Crystal	Symmetry	Method	Result
Nb6PtAl	Pm-3	r2SCAN meta-GGA	Nb 4d PDOS at EF (states/eV/Nb atom) 1.46; Pt 5d PDOS at EF (states/eV/Pt atom) 0.57; Al 3p PDOS at EF (states/eV/Al atom) 0.25
tetragonal Fe₃Rh₁₂Zn	P4/mmm	r2SCAN meta-GGA	Fe 3d PDOS at EF (states/eV/Fe atom) 0.44; Rh 4d PDOS at EF (states/eV/Rh atom) 0.83; Zn 3d PDOS at EF (states/eV/Zn atom) 0.023
hexagonal Sc₃NiRu₂In₃	P6̄2m	r2SCAN meta-GGA	Sc 3d PDOS at EF (states/eV/Sc atom) 0.83; Ni 3d PDOS at EF (states/eV/Ni atom) 0.53; Ru 4d PDOS at EF (states/eV/Ru atom) 0.83; In 5s PDOS at EF (states/eV/In atom) 0.046; In 5p PDOS at EF (states/eV/In atom) 0.64
cubic ScPdCuGa	F4̄3m	r2SCAN meta-GGA	Sc 3d PDOS at EF (states/eV/Sc atom) 0.80; Pd 4d PDOS at EF (states/eV/Pd atom) 0.25; Cu 3d PDOS at EF (states/eV/Cu atom) 0.15; Ga 4s PDOS at EF (states/eV/Ga atom) 0.033; Ga 4p PDOS at EF (states/eV/Ga atom) 0.50
monoclinic CoCrTe₄	P2/m	r2SCAN+rVV10	Co 3d PDOS at EF (states/eV/Co atom) 0.75; Cr 3d PDOS at EF (states/eV/Cr atom) 0.27; Te 5s PDOS at EF (states/eV/Te atom) 0.013; Te 5p PDOS at EF (states/eV/Te atom) 0.46
Ti3VC2As2	P3m1	r2SCAN meta-GGA	Ti 3d PDOS at EF (states/eV/Ti atom) 0.75; V 3d PDOS at EF (states/eV/V atom) 1.04; C 2p PDOS at EF (states/eV/C atom) 0.13; As 4s PDOS at EF (states/eV/As atom) 0.017; As 4p PDOS at EF (states/eV/As atom) 0.50
tetragonal ordered Mg₄In₀.₅Ga₂.₅	I4̄	r2SCAN meta-GGA	In 5s PDOS at EF (states/eV/In atom) 0.14; In 5p PDOS at EF (states/eV/In atom) 0.72; Ga 4s PDOS at EF (states/eV/Ga atom) 0.090; Ga 4p PDOS at EF (states/eV/Ga atom) 0.76
orthorhombic Sc₇Mg₂Co₂	Imm2	r2SCAN meta-GGA	Sc 3d PDOS at EF (states/eV/Sc atom) 0.90; Co 3d PDOS at EF (states/eV/Co atom) 0.22
hexagonal LaSc₆Zr₂	P6̄m2	r2SCAN meta-GGA	La 5d PDOS at EF (states/eV/La atom) 1.45; La 4f PDOS at EF (states/eV/La atom) 0.22; Sc 3d PDOS at EF (states/eV/Sc atom) 0.81; Zr 4d PDOS at EF (states/eV/Zr atom) 1.13
HfNb3B4	Pmm2	r2SCAN meta-GGA	Hf 5d PDOS at EF (states/eV/Hf atom) 0.29; Nb 4d PDOS at EF (states/eV/Nb atom) 0.44; B 2p PDOS at EF (states/eV/B atom) 0.047
La4Sb2AsS	P2/m	r2SCAN+rVV10	S 3p PDOS at EF (states/eV/S atom) 0.037
monoclinic Zr₂Ni₆Zn	C2/m	r2SCAN meta-GGA	Zr 4d PDOS at EF (states/eV/Zr atom) 0.70; Ni 3d PDOS at EF (states/eV/Ni atom) 0.51; Zn 3d PDOS at EF (states/eV/Zn atom) 0.018
tetragonal SrCu₂AlSe₄	I4̄2m	r2SCAN meta-GGA	Sr 4d PDOS at EF (states/eV/Sr atom) 0.083; Cu 3d PDOS at EF (states/eV/Cu atom) 0.66; Al 3p PDOS at EF (states/eV/Al atom) 0.057; Se 4p PDOS at EF (states/eV/Se atom) 0.49
tetragonal NdMnGeH	P4/nmm	r2SCAN meta-GGA	Nd 5d PDOS at EF (states/eV/Nd atom) 0.032; Mn 3d PDOS at EF (states/eV/Mn atom) 0.054; Ge 4s PDOS at EF (states/eV/Ge atom) 0.001; Ge 4p PDOS at EF (states/eV/Ge atom) 0.011; H 1s PDOS at EF (states/eV/H atom) 0.002
monoclinic ZnGa₄Sn	C2/m	r2SCAN meta-GGA	Zn 3d PDOS at EF (states/eV/Zn atom) 0.013; Ga 4s PDOS at EF (states/eV/Ga atom) 0.087; Ga 4p PDOS at EF (states/eV/Ga atom) 0.31; Sn 5s PDOS at EF (states/eV/Sn atom) 0.086; Sn 5p PDOS at EF (states/eV/Sn atom) 0.38
tetragonal La₄Ni₃Sb₈	P4̄m2	r2SCAN+rVV10	La 5d PDOS at EF (states/eV/La atom) 0.51; La 4f PDOS at EF (states/eV/La atom) 0.10; Ni 3d PDOS at EF (states/eV/Ni atom) 0.93; Sb 5s PDOS at EF (states/eV/Sb atom) 0.027; Sb 5p PDOS at EF (states/eV/Sb atom) 0.42
hexagonal YRhIn	P6̄2m	r2SCAN meta-GGA	Y 4d PDOS at EF (states/eV/Y atom) 0.62; Rh 4d PDOS at EF (states/eV/Rh atom) 0.42; In 5s PDOS at EF (states/eV/In atom) 0.037; In 5p PDOS at EF (states/eV/In atom) 0.55
tetragonal Ta₄NbCr	P4/mmm	r2SCAN meta-GGA	Ta 5d PDOS at EF (states/eV/Ta atom) 0.83; Nb 4d PDOS at EF (states/eV/Nb atom) 1.06; Cr 3d PDOS at EF (states/eV/Cr atom) 1.15
trigonal Fr₃NaCd₂F₉	P3̄m1	r2SCAN meta-GGA	Cd 4d PDOS at EF (states/eV/Cd atom) 0.34; F 2p PDOS at EF (states/eV/F atom) 0.33
CoNi2ZnN	P4/mmm	r2SCAN meta-GGA	Co 3d PDOS at EF (states/eV/Co atom) 0.65; Ni 3d PDOS at EF (states/eV/Ni atom) 0.37; Zn 3d PDOS at EF (states/eV/Zn atom) 0.004; N 2p PDOS at EF (states/eV/N atom) 0.15
tetragonal Zr₄Si₃Sb₅	P4̄m2	r2SCAN meta-GGA	Zr 4d PDOS at EF (states/eV/Zr atom) 0.49; Si 3p PDOS at EF (states/eV/Si atom) 0.14; Sb 5s PDOS at EF (states/eV/Sb atom) 0.010; Sb 5p PDOS at EF (states/eV/Sb atom) 0.18
tetragonal Ta₂NbRu	P4/mmm	r2SCAN meta-GGA	Ta 5d PDOS at EF (states/eV/Ta atom) 0.30; Nb 4d PDOS at EF (states/eV/Nb atom) 0.57; Ru 4d PDOS at EF (states/eV/Ru atom) 0.30
tetragonal MnPd₉Pt₂	P4/mmm	r2SCAN meta-GGA	Mn 3d PDOS at EF (states/eV/Mn atom) 0.17; Pd 4d PDOS at EF (states/eV/Pd atom) 1.07; Pt 5d PDOS at EF (states/eV/Pt atom) 1.41
tetragonal Sc₂Ni₅GaB₂	P4/mbm	r2SCAN meta-GGA	Sc 3d PDOS at EF (states/eV/Sc atom) 0.61; Ni 3d PDOS at EF (states/eV/Ni atom) 0.60; Ga 4s PDOS at EF (states/eV/Ga atom) 0.050; Ga 4p PDOS at EF (states/eV/Ga atom) 0.24; B 2p PDOS at EF (states/eV/B atom) 0.37